Simulation summary

crystal & space group & method & result \\
\hline
PdGaO2 & R-3m & SevenNet-0 (machine-learned potential) & cell volume (hexagonal axes) 140.4 Å³; number of atoms in the cell 12; volume per atom 11.70 Å³ \\
Sb$_{4}$Se$_{3}$ & R$\bar{3}$m & rev-vdW-DF2 & conventional cell volume (hexagonal axes, 21 atoms) 614.1 Å³ \\
Gd$_{3}$HgC & Pm$\bar{3}$m & r2SCAN & volume of the conventional unit cell (5 atoms) 121.2 Å³ \\
Ni4Sn3Sb & C2/m & SevenNet-l3i5 (machine-learned potential) & unit-cell volume (32 atoms) 557.8 Å³; volume per atom 17.43 Å³ \\
TlAgMnSnBr$_{6}$ & R3 & PET-OMat-S (machine-learned potential) & unit cell volume (hexagonal axes) 962.7 Å³; number of formula units Z 3 \\
Rb$_{4}$BaPu$_{3}$O$_{12}$ & R$\bar{3}$ & r²SCAN+U & cell volume V (hexagonal axes) 1034 Å³; number of atoms in the cell 60 \\
CsK$_{2}$ & P6$_{3}$/mmc & MACE-MPA-0 (machine-learned potential) & unit cell volume (Z = 4) 1042 Å³; volume per atom 86.80 Å³ \\
BeO & P42/mnm & PET-OMAD-S (machine-learned potential) & unit cell volume 57.19 Å³; number of formula units Z 4 \\